First-principles data

| crystal | symmetry | system | theory | remark | result |
|---|---|---|---|---|---|
| YCuSnS₃ | #11 | - | r²SCAN with spin–orbit coupling | - | undoped Seebeck coefficient at 900 K in the density-of-states scattering model -425 uV/K |
| Cu₂Cd₀.₂₅Zn₀.₇₅GeSe₄ | #121 | chemically disordered alloy | HSE06 | - | calculated band gap in the presence of spin-orbit coupling 0.77 eV; calculated band gap bowing parameter -0.02 eV |
| RuB₂/β-Ga₂O₃(100) | - | - | r2SCAN | - | areal energy density of the interface 1.28 J m-2 |
| marcasite-type ruthenium diarsenide | - | - | r²SCAN shifted to the HSE06 gap | - | calculated energy difference ΔE (absorption onset minus band gap) 0.61 eV; direct absorption onset at α = 10 μm⁻¹ 1.93 eV; α at 589 nm (direct transitions only) 25 per μm; ideal PCE at 0.5 μm absorber thickness (direct transitions only) 15.8 % |
| CsTaB₂O₆ | #31 | Si-for-B substitution | r²SCAN with HSE06 band edges | - | 300 K emission peak width (FWHM) for capture of a VBM hole by the 0 charge state 0.88 eV |
| Ti₅Co₆Ni | #71 | - | OFR2 | doubtful: it includes the strain energy of another functional's geometry | ΔEf -0.4 eV atom⁻¹ |
| indium antimonide | #141 | - | r2SCAN | - | DOS near EF (about ±0.2 eV) 0.501 states/eV per atom; direction-averaged Drude plasma frequency 9.043 eV; Drude ħω_p (ab-plane component) 9.041 eV; bare c-axis plasma frequency ωp,c 9.048 eV; ρ × λ (directional average) 8.115 10⁻¹⁶ Ω m²; product of resistivity and electron mean free path in the ab plane 8.062 10⁻¹⁶ Ω m² |
| La₅MgRe₃O₁₆(112) slab | #2 | terminated by 2 O, with O beneath, from the bulk band edges | r2SCAN | - | valence band maximum below the vacuum level 4.1 eV |
| AuInSe₂ | #5 | - | r²SCAN+rVV10 | - | E_hull 64 meV/atom; energy of cohesion 3.34 eV atom⁻¹; theoretical density 7.42 g/cm3; ΔEf with SOC -0.364 eV atom⁻¹ |
| YSc₂ | #63 | - | r2SCAN | - | imaginary part of the dielectric constant due to interband transitions at 0.5 eV 23; imaginary part of the dielectric constant due to interband transitions at 0.75 eV 29; imaginary part of the dielectric constant due to interband transitions at 1 eV 28; imaginary part of the dielectric constant due to interband transitions at 1.25 eV 25; imaginary part of the dielectric constant due to interband transitions at 1.5 eV 20; imaginary part of the dielectric constant due to interband transitions at 2 eV 19 |
| Rb2CdGeS4 | I-4 | - | PBEsol | - | lowest zone-center optical phonon frequency (negative if imaginary) 45.22 cm-1; mean electronic dielectric constant ε∞ 4.715; static refractive index n(0) averaged over directions 2.171; birefringence Δn (ne − no) -0.109 |
| Cu₂InAlTe₄ | #121 | neutral vacancy on the Cu sublattice, Cu-rich | r²SCAN+rVV10 | - | formation enthalpy 0.2 eV |
| Zn₂GaO₂N | #36 | - | r²SCAN with spin–orbit coupling | - | Seebeck coefficient along a at zero doping and T = 900 K -731 uV/K; undoped b-axis Seebeck coefficient at 900 K -742 uV/K; intrinsic Seebeck coefficient along the c axis at 900 K -738 uV/K |
| C₁₅H₁₃ClO₄ | #2 | - | r²SCAN+rVV10 shifted to the HSE06 gap | - | direct absorption onset at α = 1 μm⁻¹ 3.49 eV; calculated energy difference ΔE (absorption onset minus band gap) 0.07 eV; direct absorption onset at α = 10 μm⁻¹ 3.55 eV; α at 589 nm (direct transitions only) 0.00 per μm; ideal PCE at 0.5 μm absorber thickness (direct transitions only) 1.3 % |
| SrAg₂Zn | #166 | - | PBEsol | - | elastic constant C13 22.93 GPa; elastic constant C33 58.17 GPa; elastic constant C44 15.06 GPa; direction-averaged Drude plasma frequency 6.083 eV; Drude ħω_p (ab-plane component) 6.909 eV; bare c-axis plasma frequency ωp,c 3.943 eV |
| LaLu2TaO7 | Cmcm | +0.75% biaxial strain in the (001) plane | r2SCAN | - | lattice parameter along the a axis 7.537 Å; b 10.55 Å; c-axis length 7.496 Å; theoretical density 8.713 g/cm3; nearest-neighbor distance averaged over all atoms 2.093 Å; shortest Ta–X distance (X in the first shell) 1.989 Å |
| Sr₃BiO₃Cl₃ | #62 | at 300 K | r2SCAN | - | phonon frequency at which cumulative κ_lat reaches 50% of the total 32 cm-1; phonon frequency at which cumulative κ_lat reaches 90% of the total 138 cm-1 |
| manganese dihydrogen diphosphate | #15 | - | r²SCAN+U | - | DOS effective mass md* of the conduction band 0.50 m₀; effective density of states for electrons at T = 300 K 8.9e+18 cm⁻³; ΔE to next CB (same spin) 0.58 eV; hole mass 6.8 m₀; hole DOS mass mdh 16 m₀; effective density of states in the valence band at 300 K 1.5e+21 cm⁻³ |
| Bi₂MgO₄ | #130 | - | PBEsol | - | net spin moment 0.0 μ_B/atom |
| Tl₂TcBrCl₆ | #1 | - | r²SCAN+rVV10 | - | Tc local moment 1.88 μB; Br local moment -0.20 μB |
| Ca₅Ge₃H | #140 | - | r2SCAN | metallic, and in good metals electrons carry most of the heat | ratio of bulk modulus to shear modulus 1.38; longitudinal sound velocity 5.27 km/s; transverse sound velocity 3.20 km/s; mean sound velocity vm 3.53 km/s; θD 365 K; glass limit of κ_lat 0.78 W/(m·K) |
| Sr₂VInAl₂S₈ | #111 | - | HSE06 | - | arithmetic mean of the Voigt and Reuss shear moduli 18.73 GPa; E_Hill 47.73 GPa; elastic constant C11 55.62 GPa; elastic constant C12 19.47 GPa; elastic constant C13 16.94 GPa; elastic constant C33 111.2 GPa |
| La₃Ni₂Rh₂Ge₄ | #71 | - | r2SCAN | - | calculated band gap 0.0 eV |
| RhPtCu₂Al₂ | #42 | - | PBEsol | - | volume 14 Å³/atom |
| RuCuSn₄ | #140 | - | r2SCAN | - | CIE L* 79; CIELAB a* -1; CIE 1976 b* coordinate -1; CIELAB chroma 1 |
| AgGaSeS | #24 | - | r²SCAN with spin–orbit coupling | The undoped crystal's own electrons and holes change the coefficient by 10 μV/K or more up to 10¹⁸ per cm³ at 900 K, and the second set's often at heavier doping and lower temperature too. Those values hang on the gap, and on giving electrons and holes the same relaxation time. r2SCAN usually makes a gap too narrow. HSE06 gives these bands a gap of 1.83 eV | undoped Seebeck coefficient at 900 K in the density-of-states scattering model -652 uV/K |
| SrSn₃Te₄ | #123 | electron transport | r²SCAN with spin–orbit coupling | The undoped crystal's own electrons and holes change the coefficient by 10 μV/K or more up to 10¹⁹ per cm³ at 600 K and up to 10¹⁹ at 900 K, and the second set's often at heavier doping and lower temperature too. Those values, of which some even have their sign reversed, hang on the gap, and on giving electrons and holes the same relaxation time. r2SCAN usually makes a gap too narrow. HSE06 gives these bands a gap of 0.29 eV | S (300 K, doping 1e+18 cm⁻³) -212 uV/K; S (300 K, doping 1e+19 cm⁻³) -116 uV/K; S (300 K, doping 1e+20 cm⁻³) -73 uV/K; S (300 K, doping 1e+21 cm⁻³) -48 uV/K |
| CaIrGa₄ | #63 | - | r2SCAN | - | unscreened intraband plasma energy 4.82 eV; lowest of the three principal unscreened plasma energies 4.08 eV; first (lowest) plasmon energy 14.33 eV; negative of the ratio of the real to the imaginary part of the permittivity at 633 nm 0.45; αs (opaque sample) 33 %; visible light transmittance of a 10 nm film 24 % |
| Ca₂LaTi₂N₅ | #139 | - | r2SCAN | - | B0 144 GPa |
| Pt₃Ag₄ | #12 | - | r2SCAN | - | imaginary part of the dielectric constant due to interband transitions at 0.5 eV 66; imaginary part of the dielectric constant due to interband transitions at 0.75 eV 54; imaginary part of the dielectric constant due to interband transitions at 1 eV 42; imaginary part of the dielectric constant due to interband transitions at 1.25 eV 30; imaginary part of the dielectric constant due to interband transitions at 1.5 eV 23; imaginary part of the dielectric constant due to interband transitions at 2 eV 17 |
| C₁₇H₁₁FN₄O₃S₂ | #2 | - | r²SCAN+rVV10 | - | number of 2p electrons per carbon atom in filled states 2.7; centre of gravity of the occupied C 2p states with respect to the top of the valence band -5.21 eV; number of 1s electrons per hydrogen atom in filled states 0.7; centre of gravity of the occupied H 1s states with respect to the top of the valence band -5.94 eV; number of 2p electrons per oxygen atom in filled states 4.4; centre of gravity of the occupied O 2p states with respect to the top of the valence band -3.72 eV |
| Ca₄RhPd₃ | #123 | - | r2SCAN | - | Ca–Pd nearest-neighbor distance 3.00 Å; Ca–Rh nearest-neighbor distance 3.00 Å |